First-principles data

r2SCAN meta-GGA predicts that TaTiC (Pmn21) has a total magnetic moment of 0.00 μB/formula unit. r2SCAN+rVV10 gives SrLi4Sb2 (R-3m) a net magnetic moment of 0.00 μB per formula unit.